| Compound | Space group | System | Functional | Mean electron effective mass [m_e] |
|---|---|---|---|---|
| Fr2PbF4 | I4/mmm | - | r2SCAN meta-GGA | 0.70 |
| Na₆O₅PCl | #216 | - | r2SCAN meta-GGA | 0.48 |
| Li4Fe2SiO7 | P-1 | - | r2SCAN+U | 8.00 |
| MgGeSbAs | #24 | (3+3) SL | SG4 | 0.05 |
| Al₂GaP₂Sb | #44 | - | MVS | 0.28 |
| SnInLiCl₆ | #163 | - | r2SCAN+rVV10 | 1.10 |
| Pt₃Pb₂O₈ | #12 | - | r2SCAN+rVV10 | 1.20 |
| Li₂HCl | #166 | +1% equibiaxial strain in (0001) | vdW-DF-cx | 0.49 |